Calculated properties

r2SCAN+rVV10 shifted to the HSE06 gap predicts that C8H15NO6 in P1 has a RI (long-wavelength limit) of 1.57, an ε_∞ of 2.46, a 589 nm refractive index of 1.58, a double refraction at long wavelengths of 0.094, a birefringence at a wavelength of 589 nm of 0.100 and an Abbe number V_d of 62.
HSE06+SOC gives electrons in the conduction band of BeCdGe2P4 in No. 82 a maximum power factor per unit relaxation time (PF/τ) at 300 K of 16 ×10¹⁰ W/(m K² s), a maximum power factor per unit relaxation time (PF/τ) at 600 K of 57 ×10¹⁰ W/(m K² s) and a maximum power factor per unit relaxation time (PF/τ) at 900 K of 100 ×10¹⁰ W/(m K² s).